Calculated properties

Q: What does r2SCANh give for SrPd₃O₆ [Cmmm, #65]?
A: The calculated E_g is 0.77 eV.

Task: estimate the r2SCAN result for Co₂NiGa₃ [P-3m1, #164].
Answer: calculated E_g 0.00 eV